Computed values

| compound | symmetry | functional | unscreened plasma energy of free electrons [eV] | least unscreened plasma energy over polarisations [eV] | lowest plasmon [eV] | plasmonic quality −ε1/ε2 at 633 nm | sunlight absorbed by an opaque piece [%] | daylight through a 10 nm film [%] |
|---|---|---|---|---|---|---|---|---|
| La2Pt3Zn4In | No. 115 | r²SCAN | 4.47 | 2.85 | 12.94 | 0.51 | 37 | 34 |